First-principles data

- Cs2SnS3 (Cmcm): r2SCAN+rVV10 lowest optical phonon frequency at Γ 15 cm⁻¹, highest optical phonon frequency for q → 0 including the nonanalytic term 385 cm⁻¹
- CsSbF6 (R-3): r2SCAN+rVV10 lowest optical phonon frequency at Γ 79 cm⁻¹, highest optical phonon frequency for q → 0 including the nonanalytic term 678 cm⁻¹
- Ca2MgN2 (Cmc2_1): r2SCAN+rVV10 lowest optical phonon frequency at Γ 130 cm⁻¹, highest optical phonon frequency for q → 0 including the nonanalytic term 615 cm⁻¹, average frequency of the IR-active modes 244 cm⁻¹
- CuCrF6 (R-3): r2SCAN+U lowest optical phonon frequency at Γ 170 cm⁻¹, frequency of the highest optical mode at q = 0 neglecting LO–TO splitting 534 cm⁻¹
- KBF4 (Cmcm): r2SCAN+rVV10 lowest optical phonon frequency at Γ 13 cm⁻¹, highest optical phonon frequency for q → 0 including the nonanalytic term 1159 cm⁻¹
- sphalerite ZnSe: r2SCAN+rVV10 lowest optical phonon frequency at Γ 209 cm⁻¹, highest optical phonon frequency for q → 0 including the nonanalytic term 252 cm⁻¹, reciprocal effective permittivity for polarons (1/ε∞ − 1/ε0) 0.0489
- Na4SrAs2 (R-3m): r2SCAN+rVV10 lowest optical phonon frequency at Γ 79 cm⁻¹, highest optical phonon frequency for q → 0 including the nonanalytic term 249 cm⁻¹
- AuC4N3 (P2_1/m): r2SCAN+D4 lowest optical phonon frequency at Γ 21 cm⁻¹, highest optical phonon frequency for q → 0 including the nonanalytic term 2334 cm⁻¹
- SbBO3 (Pc): r2SCAN+rVV10 lowest optical phonon frequency at Γ 48 cm⁻¹, highest optical phonon frequency for q → 0 including the nonanalytic term 1413 cm⁻¹
- Cd2GeSe4 (I-4): r2SCAN+rVV10 lowest optical phonon frequency at Γ 53 cm⁻¹, highest optical phonon frequency for q → 0 including the nonanalytic term 297 cm⁻¹
- CaCd2Sb2 (P-3m1): r2SCAN+rVV10 lowest optical phonon frequency at Γ 49 cm⁻¹, highest optical phonon frequency for q → 0 including the nonanalytic term 194 cm⁻¹
- SbSeI (Pnma): r2SCAN+rVV10 lowest optical phonon frequency at Γ 9 cm⁻¹, highest optical phonon frequency for q → 0 including the nonanalytic term 228 cm⁻¹